First-principles data

When Tl₂Sn₂Se₃ (space group C2/m, #12) is calculated with r2SCAN+rVV10, the energy above hull is 16 meV/atom, the cohesive energy is 3.26 eV/atom, the states at Fermi level is 0.001 per eV per atom, the unenhanced Sommerfeld coefficient is 0.014 mJ/(mol K²), the density is 7.22 g/cm³ and the formation energy with spin-orbit coupling is -0.408 eV/atom.
We ran PBEsol+DMFT on Ni2In3 (space group P-3m1) and found that its electronic heat capacity coefficient γ is 4.600 mJ/(mol K²).
When L12 TiAl₃ (space group Pm3̄m, #221) is calculated with PET-OMAD-S (machine-learned potential), the mean linear thermal expansion coefficient at 300 K is 10.63 10⁻⁶/K, the mean Grüneisen parameter at 300 K is 1.302, the heat capacity at constant pressure at 300 K is 89.88 J/(mol K) and the entropy at 298.15 K is 95.16 J/(mol K). Experimentally, TiAl3 (I4/mmm) has a linear thermal expansion coefficient of 14 10⁻⁶/K. Experimentally, TiAl3 (γ, I4/mmm) has a standard entropy of 94.6 J/(mol K) (298 K). Experimentally, TiAl3 (I4/mmm) has a heat capacity of 98.38 J/(mol K) (298 K).
When Co₃NiCu₈ (space group P3̄m1, #164) is calculated with PBEsol+DMFT, the electronic heat capacity coefficient γ is 132.8 mJ/(mol K²).